Computed values

At the r2SCAN meta-GGA level, MnSb (space group Pmma) shows an E_above_hull of 137 meV/atom, an E_coh per atom of 2.99 eV per atom, a N(EF) of 0.47 per eV per atom, a Sommerfeld constant without mass enhancement of 2.20 mJ/(mol K²), a density of 6.65 g/cc and a heat of formation with spin-orbit effects included of -0.097 eV per atom. In the lab, MnSb (P63/mmc) shows a density of 6.9 g/cm³. In the lab, MnSb (hexagonal, P63/mmc) shows a formation enthalpy of -0.141 eV/atom (298 K).